VW₃Se₅Te₃ [P3m1] by TM → net magnetization 0.09 Bohr magnetons per atom
Cs₃WH₇ [Fmm2] by r²SCAN → net magnetization 0.00 Bohr magnetons per atom
Y₂PuN₃ [C2/m] by r²SCAN → net magnetization 0.00 Bohr magnetons per atom
YZnGe [P6₃/mmc] by r²SCAN → net magnetization 0.00 Bohr magnetons per atom
Mg₃N₂ (magnesium nitride) [I4/mmm] by r²SCAN → net magnetization 0.00 Bohr magnetons per atom
WCo₇ [Fm3̄m], -1% biaxial strain in the (001) plane by v2-sregTM → net magnetization 1.04 Bohr magnetons per atom
La₂YAlO₆ [Cmc2₁] by r2SCAN+rVV10 → net magnetization 0.00 Bohr magnetons per atom
Cs2PaMo3O12 [R-3m] by r²SCAN → net magnetization 0.06 Bohr magnetons per atom